First-principles data

We ran GGA-PBEsol on TiSn3S4Se4 (Cm) and found that its volume of the unit cell (Z = 2) is 575.8 Å³ and its volume per atom is 23.99 Å³.
When La2MnCoSi6 (Amm2) is calculated with r2SCAN+rVV10, the cell volume V (Z = 2) is 339.1 Å³.